DFT results

[r²SCAN+rVV10] K4CuP2S8 in P-1, No. 2: ΔE to next VB (same spin) = 0.59 eV
[r²SCAN+rVV10] La5Sn3O in P63/mcm: net magnetization = 0.0 μ_B/atom
[HSE06] Ba2Hf3O8 in C2/m, No. 12, H_i: ε(+/-) − Ev = 3.90 eV, Ec − ε(+/-) = 1.80 eV
[r2SCAN] AlHf4N3 in P63/mmc, No. 194: ε′(633 nm) = -2.7, imaginary part of the dielectric function at 633 nm = 29